| compound | symmetry | theory | remark | result |
|---|---|---|---|---|
| Ni4TiGeO8 | F-43m | GGA-PBEsol | not the ground state | unit-cell volume (56 atoms) 558.0 Å³ |
| MgNiPt2 | I4/mmm | GGA-PBE | - | volume of the conventional unit cell 116.8 Å³; number of formula units Z 2 |
| NaAg2TaS4 | Fmm2 | r2SCAN+rVV10 | - | unit cell volume 705.6 Å³; number of formula units Z 4; volume per atom 22.05 Å³ |
| LiBeMoO3 | P63mc | r2SCAN+U | - | unit-cell volume (12 atoms) 103.6 Å³ |
| ordered InP0.5Sb0.5 | P-4m2 | PBE+D4 | - | cell volume (4 atoms) 121.2 Å³ |
| CsRbKSb | F-43m | PET-OMat-S+D3(BJ) (machine-learned potential) | - | unit cell volume (Z = 4) 660.9 Å³ |
| RaCaSeTe | R3m | r2SCAN meta-GGA | - | conventional cell volume (hexagonal axes, Z = 3) 433.0 Å³ |
| perovskite KCoF3 | Pm-3m | rVV10 | - | volume of the conventional unit cell 68.35 Å³; number of formula units Z 1; volume per atom 13.67 Å³ |